DFT results

[r2SCAN+rVV10] Tl4Y3BiS8 in R-3m: volume = 26.0 Å³ per atom
[r2SCAN+rVV10] TlMgPO4·6H2O in Pmn21: energy above hull = 0.0 meV/atom, cohesive energy = 4.04 eV/atom, density = 3.12 g/cm³, formation energy with spin-orbit coupling = -1.459 eV/atom